First-principles data

compound & space group & method & result \\
\hline
NbAlB$_{4}$ & P6/mmm, #191 & DFT-r2SCAN & average surface energy γ$_{avg}$ of the Wulff particle 2.13 J m-2; flatness of the minimum-surface-energy crystal shape 1.66; elongation of the equilibrium crystal shape 1; sphericity of the Wulff shape 0.90; formation energy of a 5 nm nanoparticle -0.253 eV atom⁻¹ \\
Pr$_{2}$ThCo$_{4}$I & P$\bar{6}$m2, #187 & DFT-r2SCAN & average surface energy γ$_{avg}$ of the Wulff particle 0.72 J m-2; percentage area of the main crystallographic form in the equilibrium habit 53 %; elongation of the equilibrium crystal shape 1 \\
Na2MgSb4O12 & R-3 & DFT-r2SCAN & average surface energy γ$_{avg}$ of the Wulff particle 0.67 J m-2; percentage area of the main crystallographic form in the equilibrium habit 53 %; flatness of the minimum-surface-energy crystal shape 3.62; elongation of the equilibrium crystal shape 1; sphericity of the Wulff shape 0.72; formation energy of a 5 nm nanoparticle -1.747 eV atom⁻¹ \\